Within r2SCAN, intermetallic Ti3Mn2Ga (No. 123) is found to have a mean Bader charge (Ti) of 1.17 e, a mean Bader charge (Mn) of -1.23 e and a mean Bader charge (Ga) of -1.04 e. Sc2TiNi4Si4 (Immm) was studied in r2SCAN, where its magnetic moment equals 0.00 μB per atom. Within HSE06, a disordered solid solution of Cu2Hg0.75Fe0.25SiS4 (No. 31) is found to have a calculated band gap of 1.87 eV. Within r2SCAN, Mg2Al3Si2 (C2/m) is found to have a plasma frequency of 6.42 eV, a rms Fermi velocity of 9.57 ×10⁵ m/s, a resistivity times mean free path of 12.0 ×10⁻¹⁶ Ω m², a lowest plasma frequency of 5.06 eV, a highest plasma frequency of 7.04 eV and a resistivity times mean free path along best axis of 10.2 ×10⁻¹⁶ Ω m². A neutral Al vacancy in InAl4Sb5 (Imm2) (site 4d at 0 0.4 1.0, Al-rich) was studied in r2SCAN+rVV10, where its unrelaxed formation energy equals 3.19 eV. Within r2SCAN, ordered KIn0.5Ga0.5S2 (No. 5) (1 + 1 superlattice) is found to have a density of 2.460 g/cm³, a mean distance to the nearest neighbour of 2.527 Å, a lattice constant a of 12.15 Å, a lattice constant b of 7.229 Å, a lattice constant c of 6.312 Å and a β of the conventional cell of 107.8 °. Na2SrIrO4 (I-4m2) was studied in r2SCAN, where its field gradient Vzz (Sr) equals -1.69 ×10²¹ V/m², its field gradient's asymmetry (Sr) equals 0.03, its quadrupole coupling size (Sr) equals 12.5 MHz, its highest NQR line (Sr) equals 2.08 MHz and its field gradient Vzz (O) equals -5.99 ×10²¹ V/m². yttrium magnesium rhodium silicide (Y2MgRh4Si3) (No. 115) was studied in r2SCAN, where its elastic constant (C11) equals 187 GPa, its elastic constant (C12) equals 143 GPa, its elastic constant (C13) equals 125 GPa, its elastic constant (C33) equals 182 GPa, its elastic constant (C44) equals 48.0 GPa and its elastic constant (C66) equals 73.5 GPa.